Calculated properties

According to r²SCAN, Ga2AlPAs2 [P3m1] (ε_biax = -0.75% in the (0001) plane) has a min. optical phonon freq. at Γ (imag. as negative) of 60.28 1/cm, an orientation-averaged phonon thermal conductivity at room temperature of 37.80 W/(m·K), an in-plane (⊥ c) lattice thermal conductivity at room temperature of 41.63 W/(m·K), a κL along the c axis at room temperature of 30.13 W/(m·K) and a lattice thermal conductivity (κxx + κyy + κzz)/3 at room temperature with one isotope per element of 38.51 W/(m·K).

At the rVV10 level, TaPt2SSe5 [P3m1] (ε_biax = -0.8% in the (0001) plane) shows a min. optical phonon freq. at Γ (imag. as negative) of 20.09 1/cm.